DFT results

Within derived from AMSET without the carriers' screening of phonons (r2SCAN's bands fitted to HSE06's, with spin-orbit coupling), and from the phonons' Boltzmann equation (r2SCAN+rVV10), 2H-molybdenum ditelluride (No. 194) is found to have a peak n-type ZT at 600 K with the lattice thermal conductivity scaled from 300 K of 0.61. AuCa$_{2}$P (No. 11) (temperature: 300) was studied in derived from AMSET without the carriers' screening of phonons (r2SCAN's bands fitted to HSE06's, with spin-orbit coupling), and from the phonons' Boltzmann equation (r2SCAN), where its peak n-type ZT at 600 K with the lattice thermal conductivity scaled from 300 K equals 0.49.